DFT results

According to r2SCAN meta-GGA, Co2ZnGe (P4/mmm) has an energy above the hull (EAH) of 88 meV atom⁻¹, a cohesive energy (E_coh) of 3.69 eV/atom, a density of states at the Fermi energy of 0.33 per eV per atom, a bare Sommerfeld coefficient of 3.12 mJ/(mol K²) and a ρ of 9.13 g/cc.
According to r2SCAN meta-GGA, LaNiPH2 (P6_3/mmc) has an energy above the hull (EAH) of 0.0 meV atom⁻¹, a cohesive energy (E_coh) of 4.21 eV/atom, a density of states at the Fermi energy of 0.16 per eV per atom, a bare Sommerfeld coefficient of 1.90 mJ/(mol K²) and a ρ of 6.20 g/cc.
At the r2SCAN+rVV10 level, Ga2GeSb (I-42d) shows an energy above the hull (EAH) of 92 meV atom⁻¹, a cohesive energy (E_coh) of 3.24 eV/atom, a density of states at the Fermi energy of 0.48 per eV per atom, a bare Sommerfeld coefficient of 4.52 mJ/(mol K²), a ρ of 5.45 g/cc and an E_form (SOC) of -0.014 eV/atom.
At the r2SCAN meta-GGA level, Y2RuZn3 (R-3m) shows an energy above the hull (EAH) of 9 meV atom⁻¹, a cohesive energy (E_coh) of 3.57 eV/atom, a density of states at the Fermi energy of 0.53 per eV per atom, a bare Sommerfeld coefficient of 7.44 mJ/(mol K²) and a ρ of 7.25 g/cc.
At the r2SCAN meta-GGA level, Sc3MnGa3Si2 (P-62m) shows an energy above the hull (EAH) of 56 meV atom⁻¹, a cohesive energy (E_coh) of 4.30 eV/atom, a density of states at the Fermi energy of 0.47 per eV per atom, a bare Sommerfeld coefficient of 9.90 mJ/(mol K²) and a ρ of 4.99 g/cc.
At the r2SCAN meta-GGA level, BaMg3Ga (P2_1/m) shows an energy above the hull (EAH) of 40 meV atom⁻¹, a cohesive energy (E_coh) of 2.20 eV/atom, a density of states at the Fermi energy of 0.54 per eV per atom, a bare Sommerfeld coefficient of 6.35 mJ/(mol K²) and a ρ of 3.35 g/cc.
According to r2SCAN meta-GGA, LaNi4P12 (Im-3) has an energy above the hull (EAH) of 115 meV atom⁻¹, a cohesive energy (E_coh) of 4.15 eV/atom, a density of states at the Fermi energy of 0.57 per eV per atom, a bare Sommerfeld coefficient of 22.8 mJ/(mol K²) and a ρ of 4.99 g/cc.
According to r2SCAN meta-GGA, Y3Ni4Ga4 (I-43m) has an energy above the hull (EAH) of 51 meV atom⁻¹, a cohesive energy (E_coh) of 4.44 eV/atom, a density of states at the Fermi energy of 0.52 per eV per atom, a bare Sommerfeld coefficient of 13.5 mJ/(mol K²) and a ρ of 6.75 g/cc.